DFT results

Task: estimate the r2SCAN+rVV10 result for SrTe(100) (Fm-3m) with a TmIn3(100) (Pm-3m) overlayer.
Answer: shortest interfacial contact distance 3.10 Å and interface dipole barrier 0.976 eV

Q: What does DFT (r2SCAN) give for TiIrSi (Pnma)?
A: The nearest-neighbour bond length d(Ir–Si) is 2.38 Å and the nearest-neighbour bond length d(Ti–Si) is 2.69 Å.

Task: estimate the r2SCAN+rVV10 result for a (001) slab of AgInGa4Te8 (No. 5) (a half-occupied layer of Te termination above Ga, Te and Te, from the bulk band edges).
Answer: conduction band minimum below the vacuum level 4.3 eV

Q: What does DFT-PBEsol give for MgAu2Al (No. 194)?
A: The wavenumber of the lowest-lying optical phonon at the Brillouin zone centre (negative if imaginary) is 42.27 1/cm, the basal-plane ρe-ph at 300 K is 4.699 μΩ cm, the c-axis electron-phonon resistivity at 300 K is 9.592 μΩ cm, the electron-phonon mass enhancement parameter λ is 0.214 and the electronic mean free path ℓ at 300 K is 24.80 nm.

Task: estimate the DFT (LDA) result for the (100) surface of YSc4N5 (I4/m) (7.2 Å film).
Answer: conduction band minimum below the vacuum level 3.3 eV

Task: estimate the DFT (r2SCAN) result for Hf2GaC (No. 166).
Answer: electron-phonon resistivity at 300 K 18 μΩ cm

Task: estimate the r2SCAN + spin-orbit coupling result for spinel Y2CdSe4.
Answer: VB split-off energy 0.40 eV, valence-band spin splitting Δv 0.00 meV, α (VB spin splitting) 0.00 eV Å, conduction band spin-splitting energy 0.00 meV and spin-splitting strength α in the conduction band 0.00 eV Å

Task: estimate the DFT (r2SCAN) result for ordered HgSn0.5Si0.5P2 (No. 82) (remark: signs depend on the cell's orientation).
Answer: optical-phonon contribution to the Pockels tensor element r63 -0.98 pm/V, optical-phonon contribution to the Pockels tensor element r41 -0.38 pm/V, optical-phonon contribution to the Pockels tensor element r51 -0.02 pm/V and optical-phonon contribution to the Pockels tensor element r13 -0.27 pm/V

Q: What does r2SCAN+rVV10 give for BaSrIrGe (R3m)?
A: The elastic shear modulus is 8.8 GPa, the Young's modulus of elasticity is 23.7 GPa, the negative ratio of transverse to axial strain is 0.36, the mass per unit volume is 5.90 g cm⁻³, the bulk modulus (K) is 24.3 GPa and the elastic anisotropy index Aᵁ is 8.1.

Task: estimate the r2SCAN+rVV10 result for Rb3OCl (No. 62).
Answer: elastic shear modulus 9 GPa and Young's modulus of elasticity 24 GPa

Task: estimate the r2SCAN+rVV10 result for the (107) surface of SrSc2O2 (I4/mmm).
Answer: γ_surf 0.9 J m-2

Task: estimate the DFT (r2SCAN) result for PdGeTe (No. 29).
Answer: theoretical band-gap energy 0.0 eV

Task: estimate the DFT (LDA) result for antimony substituting for tellurium (site 3 of 4) in MgCd5Se2Te4 (No. 156) (1/12 substitution) (remark: doubtful: it includes the strain energy of another functional's geometry).
Answer: energy of substitution 2.1 eV

Task: estimate the r2SCAN+rVV10 result for K5CuSb2 (No. 166).
Answer: phonon cutoff frequency 255 1/cm, highest zone-center longitudinal optical phonon frequency 255 1/cm, first moment of the normalized phonon density of states 96 1/cm, Debye temperature ΘD based on the mean phonon frequency ⟨ω⟩ 184 K, maximum phonon gap 94 1/cm and ZPE 17.8 meV/atom

Q: What does hybrid DFT (HSE06) give for Fr2EuBr4 (No. 139)?
A: The theoretical band-gap energy is 2.7 eV.

Q: What does r2SCAN+rVV10 give for germanium substituting for magnesium in antifluorite Mg2C (1/32 substitution) (remark: doubtful: the moment doesn't fit the electron count, so bands are partly filled on this k-mesh)?
A: The cell spin magnetic moment is 0.963 μ_B and the maximum local spin moment is 0.010 μ_B.

Q: What does hybrid DFT (HSE06) give for Mg3Cd3S4Se2 (No. 156) (lattice parameters set to Mg3Zn3S4Se2 values)?
A: The theoretical minimum direct energy gap is 2.662 eV and the hole eff. mass (directional harmonic avg.) is 0.499 m_0.

Task: estimate the r2SCAN+rVV10 result for the (102) surface of Be4TeS3 (I-42m).
Answer: γ_surf 0.7 J m-2

Task: estimate the r2SCAN+U result for Gd3FeO6 (No. 36) (at a temperature of 300 K).
Answer: third-order force as a percentage of the second-order force for classical thermal displacements 16, 4ph percentage of the scattering rate of heat-carrying modes 5 and percentage of κ_lat carried by phonon coherences 8

Task: estimate the r2SCAN with HSE06 band edges result for sulfur substituting for nitrogen in Li2CN2 (No. 139) (in the growth environment that most promotes this defect).
Answer: defect formation energy with EF halfway between the VBM and CBM 3.92 eV

Q: What does DFT (r2SCAN) give for Mg2HfB6 (P6/mmm)?
A: The electrical resistivity due to phonon scattering at 300 K in the direction of highest conductivity, calculated with r²SCAN is 7.66 μΩ cm.

Task: estimate the DFT (r2SCAN) result for 10H-SiC (No. 156) (at a temperature of 600 K).
Answer: κL along a 140 W/(m·K), κL,b 140 W/(m·K) and lattice thermal conductivity κl in the c direction 97 W/(m·K)

Q: What does DFT (r2SCAN) give for BaSrSn (No. 62)?
A: The avg. on-site spring constant k of Ba is 36 N/m, the avg. on-site spring constant k of Sr is 54 N/m and the avg. on-site spring constant k of Sn is 53 N/m.

Q: What does DFT (r2SCAN) give for BaMgCu2Si2 (P-3m1)?
A: The E_form is -0.3 eV per atom.

Q: What does DFT (r2SCAN) give for W_Ti at the C49-TiSi2(010)/Si(001) interface (incorporated dose: 1.69x10^14 at/cm2) (remark: an idealized interface; this method failed its lab check)?
A: The n-type SBH modulation by the interfacial dopant, relative to the undoped contact is -0.01 eV.

Q: What does DFT (r2SCAN) give for Ga2SiSe (No. 122) (+1% (100) biaxial strain)?
A: The wavenumber of the lowest-lying optical phonon at the Brillouin zone centre (negative if imaginary) is 74.05 1/cm, the relative permittivity εr (electronic contribution, averaged over directions) is 11.13 and the static refractive index n(0) averaged over directions is 3.336.

Task: estimate the DFT (r2SCAN) result for ScNbSi2O8 (No. 119).
Answer: mass per unit volume 4.29 g cm⁻³, decomposition energy ΔEd (compound minus competing phases) 44 meV/atom and E_coh 6.69 eV per atom

Task: estimate the DFT (r2SCAN) result for a (211) slab of Co2B (No. 140) (B termination above Co).
Answer: sphere-integrated magnetic moment of the topmost cobalt atoms 1.87 μ_B

Task: estimate the r2SCAN+D3(BJ) result for ordered Hf0.75Zr0.25S2 (No. 166).
Answer: atomic volume 23 Å3/atom

Q: What does DFT (r2SCAN) give for Cu2ZnSiS4 (No. 7)?
A: The average phonon frequency of the Cu atoms is 118 1/cm, the average phonon frequency of the Zn atoms is 147 1/cm, the average phonon frequency of the Si atoms is 381 1/cm and the average phonon frequency of the S atoms is 286 1/cm.

Q: What does HSE06 + spin-orbit coupling give for the Si0.1875Ge0.8125/Ge heterojunction, pseudomorphic on Si0.25Ge0.75(001)?
A: The conduction band lineup (second layer measured from the first layer) is -0.035 eV, the valence band lineup (first layer measured from the second layer) is -0.194 eV, the theoretical Eg(first layer) is 0.932 eV and the theoretical Eg(second layer) is 0.704 eV.

Task: estimate the r2SCAN + spin-orbit coupling result for Y3Co7Cu2 (R-3m).
Answer: magneto-crystalline anisotropy energy density K_MCA 0.94 MJ/m³, magneto-crystalline anisotropy energy E_MCA 0.15 meV per magnetic atom, μ₀H_a 4.1 T, magnetic hardness parameter 1.88, upper bound on (BH)_max 66 kJ/m³ and magnetic polarization J (spin only) 0.58 T